DFT results

rhombohedral MgCsAsO4 [R-3, rhombohedral] by r2SCAN → bulk modulus B 49 GPa
Ca2Pd2Ge [Fdd2] by r2SCAN → bulk modulus B 66 GPa
hexagonal Nb-Fe-Al compound Nb2FeAl3 [P6_3/mmc, hexagonal] by r2SCAN → bulk modulus B 158 GPa
NaCl-type CoH by r2SCAN → bulk modulus B 167 GPa
orthorhombic DyNi4Si (dysprosium nickel silicide) [Cmmm, orthorhombic] by r2SCAN → bulk modulus B 172 GPa
monoclinic W2Y3SbO12 [Pc, monoclinic] by r2SCAN → bulk modulus B 134 GPa
cubic Fe-V-Al compound Fe2VAl [Fm-3m, cubic] by r2SCAN → bulk modulus B 239 GPa
Ga2CrTe4 [P-3m1] by r2SCAN+rVV10 → bulk modulus B 32 GPa